Computed values

We ran DFT (PBEsol) on W3MoO12 (space group P4/mmm) and found that its cell volume V (16 atoms) is 220.0 Å³.
When Co3Ag2Cu3 (space group P3m1) is calculated with EAM (force field), the unit-cell volume (8 atoms) is 105.5 Å³ and the volume per atom is 13.18 Å³.
When Cr₆AlGaN₂ (space group Fm3̄m, No. 225) is calculated with optB88-vdW, the cell volume V is 445.2 Å³ and the number of formula units Z is 4.
We ran DFT (PBEsol) on CdGaSe₂Br (space group P2/m, No. 10) and found that its cell volume is 131.6 Å³ and its number of atoms in the cell is 5.